compound & space group & system & method & remark & result \\
\hline
SnGeSe$_{2}$ & Pmc2$_{1}$ & - & r2SCAN+rVV10 & - & elastic constant (C11) 81.5 GPa; elastic constant (C12) 32.1 GPa; elastic constant (C13) 12.2 GPa; elastic constant (C22) 36.4 GPa; elastic constant (C23) 14.1 GPa; elastic constant (C33) 54.2 GPa \\
CaBa$_{2}$TeO$_{6}$ & Fm$\bar{3}$m & Ca-site La (LaCa) & r2SCAN with HSE06 band edges & - & unpaired electrons (charge +1) 0.00; unpaired electrons (charge 0) 1; unpaired electrons (charge -1) 0.00 \\
I$\bar{4}$2d zinc tin phosphide (100) covered by P$\bar{4}$m2 AlInP$_{2}$(001) [zincblende (100)], coincidence cell 3 & - & - & r2SCAN+rVV10 with dielectric-dependent hybrid r2SCAN band edges & not checked against measurements & valence offset (film less substrate) -0.41 eV; conduction offset (film less substrate) 0.18 eV \\
V$_{3}$UCsO$_{11}$ & P2$_{1}$/c & - & r2SCAN+rVV10 & - & mean electron mass 2.00 electron masses \\